Calculated properties

| Formula | Space group | Method | Remark | Result |
|---|---|---|---|---|
| CaYMn2O6 | Pmn2_1 | DFT (r2SCAN) | - | total magnetic moment 7.0 μB per formula unit |
| Sr2CuF6 | I4/mmm | DFT (r2SCAN) | - | total spin moment per formula unit 0.00 μB |
| Fe8Co7Ni | P4/mmm | DFT-PBEsol | - | magnetic moment 35.65 μB/formula unit |
| MnCoPt6Pd2Ni2 | Pm | hybrid DFT (HSE06) | another spin order may be lower | magnetic moment 11.20 μB/formula unit |
| BeAl2C2 | I-42d | DFT (r2SCAN) | - | magnetic moment 0.00 μB per formula unit |
| Ga8WO12Se2 | Pm | HSE06+D3 | - | net magnetic moment 0.00 μB/formula unit |
| Sm2NiSiF2 | P6_3/mmc | DFT (r2SCAN) | 4f moments left out | total magnetic moment 0.00 μB/formula unit |
| Ga2Si | Pmna | DFT (r2SCAN) | - | net magnetic moment 0.00 μB per formula unit |
| Rh2TlGa | P6_3/mmc | DFT (r2SCAN) | - | total magnetic moment per formula unit 0.00 μ_B |
| CoThCl6 | C2/c | r2SCAN+U | the magnetic order is undecided | total magnetic moment 3.00 μB/formula unit |
| AgPtF6 | Cmcm | DFT (r2SCAN) | - | net magnetic moment 0.00 μB per formula unit |
| Ac2Ti2O7 | Pnma | DFT (r2SCAN) | - | net moment per formula unit 0.00 μB |
| CsCl-type PdMn | - | revPBE | not the ground state | magnetic moment 4.49 μB per formula unit |
| Sr2CuTaO6 | C2/m | r2SCAN+U | - | total magnetic moment per formula unit 0.00 μ_B |
| CaMgMnN2 | P-3m1 | DFT (r2SCAN) | - | magnetic moment 0.00 μB/formula unit |
| ZnIn3AsSe4 | P1 | r2SCAN+rVV10 | - | total spin moment per formula unit 0.00 μB |
| Ba3SrTi4O10 | I4/mmm | PBEsol+U | another spin order may be lower | total spin moment per formula unit 0.75 μB |
| Pr2Sn2O5S2 | I4/mmm | MS0 | another spin order may be lower | total spin moment per formula unit 4.00 μB |
| Hf3S4 | Pnnm | DFT (r2SCAN) | - | net magnetic moment 0.00 μB per formula unit |
| TaB6 | R-3m | DFT (r2SCAN) | - | magnetic moment per formula unit 0.00 μB |
| YTiGe | P4/nmm | DFT (r2SCAN) | - | net magnetic moment 0.47 μB/formula unit |
| Be2AlCl2F5 | C2/m | DFT (r2SCAN) | - | total magnetic moment 0.00 μB per formula unit |
| MnBi2Te4 | R-3m | PBE+D3(BJ) | not the ground state | magnetic moment per formula unit 5.00 μB |
| HfTiSbSe6 | P2/m | r2SCAN+rVV10 | - | net magnetic moment 0.00 μB/formula unit |
| Sc4HfNbCo6 | I4/mmm | DFT (r2SCAN) | another spin order may be lower | magnetic moment per formula unit 3.51 μB |
| Rb2KIrO6 | Fm-3m | DFT (r2SCAN) | - | total spin moment 0.00 μB per formula unit |
| Si2S | Cmcm | r2SCAN+D4 | - | total moment μ_tot 0.00 μB per formula unit |
| Hf2FeIn | P4/mmm | DFT-PBEsol | - | magnetic moment 0.00 μB/formula unit |
| La2CrVO6 | P2_1/c | r2SCAN+U | - | net moment per formula unit 0.00 μB |
| Co4OCl6 | F-43m | r2SCAN+U | - | net moment per formula unit 0.00 μB |
| TiCl3 | Immm | r2SCAN+rVV10 | - | total magnetic moment per formula unit 0.00 μB |
| Ni2O2F | C2/m | DFT (r2SCAN) | the magnetic order is undecided | net magnetic moment 2.0 μB per formula unit |